Simulation summary

compound & symmetry & system & functional & remark & result \\
\hline
TiGe$_2$O$_6$ & C2/c & germanium-on-titanium antisite (GeTi) & r2SCAN with HSE06 band edges & further charges may be stable & FWHM at 300 K of the luminescence from electron capture by a centre of charge +1 0.72 eV \\
Ba$_2$SrSeO$_6$ & Fm$\bar{3}$m & fluorine replacing oxygen (FO) & r2SCAN with HSE06 band edges & - & PL FWHM (300 K, hole capture, initial charge 0) 0.80 eV \\
AlICl$_6$ & P2$_1$ & aluminum monovacancy (VAl) & r2SCAN+rVV10 with HSE06 band edges & - & FWHM at 300 K of the luminescence from electron capture by a centre of charge 0 0.29 eV \\
Rb$_6$InP$_3$S$_{14}$ & C2/c & rubidium monovacancy (VRb), crystallographic site 8f, atomic coordinates (0.09, 0.12, 0.09) & r2SCAN+rVV10 with HSE06 band edges & further charges may be stable & FWHM at 300 K of the luminescence from electron capture by a centre of charge 0 0.53 eV \\